DFT-r2SCAN gives GeMoO10Ta2 in Cm a magnetic moment of 0.0 μB/atom.